According to r2SCAN meta-GGA, layered perovskite Sr2MoO4 [I4/mmm] has a density of electronic states g(E) within roughly 0.2 eV on either side of the Fermi level of 0.344 states/eV per atom.